First-principles data

LaTcSiN [P4/nmm, tetragonal]; r2SCAN; lanthanum 5d density of states at the Fermi energy per eV per lanthanum atom 0.21; lanthanum 4f density of states at the Fermi energy per eV per lanthanum atom 0.034; technetium 4d density of states at the Fermi energy per eV per technetium atom 1.07; silicon 3p density of states at the Fermi energy per eV per silicon atom 0.069; nitrogen 2p density of states at the Fermi energy per eV per nitrogen atom 0.037
Mg12Ag2Ga5 [C2/m]; r2SCAN; silver 4d density of states at the Fermi energy per eV per silver atom 0.042; gallium 4s density of states at the Fermi energy per eV per gallium atom 0.082; gallium 4p density of states at the Fermi energy per eV per gallium atom 0.46
Sc6MgIn5 [Immm, orthorhombic]; r2SCAN; scandium 3d density of states at the Fermi energy per eV per scandium atom 0.95; indium 5s density of states at the Fermi energy per eV per indium atom 0.014; indium 5p density of states at the Fermi energy per eV per indium atom 0.14
Y3Ni7Al2 [R-3m, rhombohedral]; r2SCAN; yttrium 4d density of states at the Fermi energy per eV per yttrium atom 0.60; nickel 3d density of states at the Fermi energy per eV per nickel atom 0.58; aluminum 3p density of states at the Fermi energy per eV per aluminum atom 0.40
MgNi2Ir [Cmmm, orthorhombic]; r2SCAN; nickel 3d density of states at the Fermi energy per eV per nickel atom 0.96; iridium 5d density of states at the Fermi energy per eV per iridium atom 1.13
Nb4AlSb2 [I4/mcm]; r2SCAN; niobium 4d density of states at the Fermi energy per eV per niobium atom 0.41; aluminum 3p density of states at the Fermi energy per eV per aluminum atom 0.016; antimony 5s density of states at the Fermi energy per eV per antimony atom 0.009; antimony 5p density of states at the Fermi energy per eV per antimony atom 0.12
Li2NiPdH6 [Fm-3m, cubic]; r2SCAN; nickel 3d density of states at the Fermi energy per eV per nickel atom 0.29; palladium 4d density of states at the Fermi energy per eV per palladium atom 0.25; hydrogen 1s density of states at the Fermi energy per eV per hydrogen atom 0.077
PbCr5Se8 [C2/m, monoclinic]; r2SCAN; lead 6s density of states at the Fermi energy per eV per lead atom 0.021; lead 6p density of states at the Fermi energy per eV per lead atom 0.33; chromium 3d density of states at the Fermi energy per eV per chromium atom 0.29; selenium 4p density of states at the Fermi energy per eV per selenium atom 0.079
Fe2Co5 [P-1, triclinic]; r2SCAN; iron 3d density of states at the Fermi energy per eV per iron atom 0.46; cobalt 3d density of states at the Fermi energy per eV per cobalt atom 0.76
LaPdSn3 [I4mm, tetragonal]; r2SCAN; lanthanum 5d density of states at the Fermi energy per eV per lanthanum atom 0.26; lanthanum 4f density of states at the Fermi energy per eV per lanthanum atom 0.12; palladium 4d density of states at the Fermi energy per eV per palladium atom 0.096; tin 5s density of states at the Fermi energy per eV per tin atom 0.043; tin 5p density of states at the Fermi energy per eV per tin atom 0.18
Fe4Ni5Pt4 [I4/m, tetragonal]; r2SCAN; iron 3d density of states at the Fermi energy per eV per iron atom 0.43; nickel 3d density of states at the Fermi energy per eV per nickel atom 0.45; platinum 5d density of states at the Fermi energy per eV per platinum atom 0.26
Nb4Ga2C [Fd-3m, cubic]; r2SCAN; niobium 4d density of states at the Fermi energy per eV per niobium atom 0.47; gallium 4s density of states at the Fermi energy per eV per gallium atom 0.010; gallium 4p density of states at the Fermi energy per eV per gallium atom 0.076; carbon 2p density of states at the Fermi energy per eV per carbon atom 0.10
NaLiBaSn [F-43m, cubic]; r2SCAN; barium 5d density of states at the Fermi energy per eV per barium atom 0.17; tin 5s density of states at the Fermi energy per eV per tin atom 0.00; tin 5p density of states at the Fermi energy per eV per tin atom 0.094
MgNiRhAl [F-43m]; r2SCAN; nickel 3d density of states at the Fermi energy per eV per nickel atom 0.64; rhodium 4d density of states at the Fermi energy per eV per rhodium atom 0.47; aluminum 3p density of states at the Fermi energy per eV per aluminum atom 0.38
Zr6TiIn5 [P2/m, monoclinic]; r2SCAN; zirconium 4d density of states at the Fermi energy per eV per zirconium atom 0.99; titanium 3d density of states at the Fermi energy per eV per titanium atom 0.85; indium 5s density of states at the Fermi energy per eV per indium atom 0.015; indium 5p density of states at the Fermi energy per eV per indium atom 0.23
CrFe5Pt6 [Cmmm, orthorhombic]; r2SCAN; chromium 3d density of states at the Fermi energy per eV per chromium atom 0.84; iron 3d density of states at the Fermi energy per eV per iron atom 0.79; platinum 5d density of states at the Fermi energy per eV per platinum atom 0.25
Ti3BiTe [P21/m, monoclinic]; r2SCAN; titanium 3d density of states at the Fermi energy per eV per titanium atom 0.83; bismuth 6s density of states at the Fermi energy per eV per bismuth atom 0.008; bismuth 6p density of states at the Fermi energy per eV per bismuth atom 0.12; tellurium 5s density of states at the Fermi energy per eV per tellurium atom 0.009; tellurium 5p density of states at the Fermi energy per eV per tellurium atom 0.088
MgZr4SnC2 [P-6m2, hexagonal]; r2SCAN; zirconium 4d density of states at the Fermi energy per eV per zirconium atom 0.62; tin 5s density of states at the Fermi energy per eV per tin atom 0.015; tin 5p density of states at the Fermi energy per eV per tin atom 0.14; carbon 2p density of states at the Fermi energy per eV per carbon atom 0.075
FrYbCdTe3 [Cmcm, orthorhombic]; r2SCAN+rVV10; ytterbium 5d density of states at the Fermi energy per eV per ytterbium atom 0.042; ytterbium 4f density of states at the Fermi energy per eV per ytterbium atom 2.40; cadmium 4d density of states at the Fermi energy per eV per cadmium atom 0.014; tellurium 5s density of states at the Fermi energy per eV per tellurium atom 0.004; tellurium 5p density of states at the Fermi energy per eV per tellurium atom 0.49
TaPtCu [P-6m2, hexagonal]; r2SCAN; tantalum 5d density of states at the Fermi energy per eV per tantalum atom 0.93; platinum 5d density of states at the Fermi energy per eV per platinum atom 0.29; copper 3d density of states at the Fermi energy per eV per copper atom 0.091
Eu2Ir2O7 [Fd-3m, cubic]; r2SCAN; europium 5d density of states at the Fermi energy per eV per europium atom 0.091; europium 4f density of states at the Fermi energy per eV per europium atom 3.42; iridium 5d density of states at the Fermi energy per eV per iridium atom 1.23; oxygen 2p density of states at the Fermi energy per eV per oxygen atom 0.29
Y5Zn2 [C2/c, monoclinic]; r2SCAN; yttrium 4d density of states at the Fermi energy per eV per yttrium atom 0.76; zinc 3d density of states at the Fermi energy per eV per zinc atom 0.016
ScZrPtCu [F-43m, cubic]; r2SCAN; scandium 3d density of states at the Fermi energy per eV per scandium atom 0.75; zirconium 4d density of states at the Fermi energy per eV per zirconium atom 1.27; platinum 5d density of states at the Fermi energy per eV per platinum atom 0.25; copper 3d density of states at the Fermi energy per eV per copper atom 0.14
Ca4Sn5Ge2 [P2/m, monoclinic]; r2SCAN; calcium 3d density of states at the Fermi energy per eV per calcium atom 0.28; tin 5s density of states at the Fermi energy per eV per tin atom 0.053; tin 5p density of states at the Fermi energy per eV per tin atom 0.36; germanium 4s density of states at the Fermi energy per eV per germanium atom 0.057; germanium 4p density of states at the Fermi energy per eV per germanium atom 0.24
Fr2CdZn3F12 [R-3m]; r2SCAN; cadmium 4d density of states at the Fermi energy per eV per cadmium atom 0.10; zinc 3d density of states at the Fermi energy per eV per zinc atom 0.40; fluorine 2p density of states at the Fermi energy per eV per fluorine atom 0.23
Ca2Pt6GaB [R-3m]; r2SCAN; calcium 3d density of states at the Fermi energy per eV per calcium atom 0.16; platinum 5d density of states at the Fermi energy per eV per platinum atom 0.28; gallium 4s density of states at the Fermi energy per eV per gallium atom 0.026; gallium 4p density of states at the Fermi energy per eV per gallium atom 0.43; boron 2p density of states at the Fermi energy per eV per boron atom 0.36
V5Mo2Ir [I4/mmm]; r2SCAN; vanadium 3d density of states at the Fermi energy per eV per vanadium atom 0.46; molybdenum 4d density of states at the Fermi energy per eV per molybdenum atom 0.33; iridium 5d density of states at the Fermi energy per eV per iridium atom 0.16
Rh2CuAl3 [P4/mmm, tetragonal]; r2SCAN; rhodium 4d density of states at the Fermi energy per eV per rhodium atom 0.32; copper 3d density of states at the Fermi energy per eV per copper atom 0.055; aluminum 3p density of states at the Fermi energy per eV per aluminum atom 0.14
TiWRh6 [P-6m2, hexagonal]; r2SCAN; titanium 3d density of states at the Fermi energy per eV per titanium atom 0.42; tungsten 5d density of states at the Fermi energy per eV per tungsten atom 0.42; rhodium 4d density of states at the Fermi energy per eV per rhodium atom 0.60
NbSe3 [P21/m]; r2SCAN+rVV10; niobium 4d density of states at the Fermi energy per eV per niobium atom 0.41; selenium 4p density of states at the Fermi energy per eV per selenium atom 0.074
ordered SnTe0.5Se0.5 [R3m, rhombohedral]; r2SCAN+rVV10; tin 5s density of states at the Fermi energy per eV per tin atom 0.012; tin 5p density of states at the Fermi energy per eV per tin atom 0.053; tellurium 5s density of states at the Fermi energy per eV per tellurium atom 0.006; tellurium 5p density of states at the Fermi energy per eV per tellurium atom 0.023; selenium 4p density of states at the Fermi energy per eV per selenium atom 0.025
MoFe [R-3m, rhombohedral]; r2SCAN; molybdenum 4d density of states at the Fermi energy per eV per molybdenum atom 0.91; iron 3d density of states at the Fermi energy per eV per iron atom 0.82